- Fr$_{2}$HgI$_{2}$Cl$_{2}$ [P2$_{1}$/m]: r2SCAN+rVV10 cell volume per atom 42 Å3/atom
- Cs2SrCrCl6 [I4/mmm]: r2SCAN+U+rVV10 VB1–VB2 splitting in the spin channel of the VBM 1.07 eV
- BaCO$_{3}$ [Pmmn], copper interstitial ($\mathrm{Cu_{i}}$): r2SCAN with HSE06 band edges (remark: further charges may be stable) unpaired-electron count n$_{unp}$ at a net charge of +2 1, unpaired-electron count n$_{unp}$ at a net charge of +1 0.00, unpaired-electron count n$_{unp}$ at a net charge of -1 0.00
- BaLaAu2Sn2 [C2/m]: WC cell volume per atom 28 Å3/atom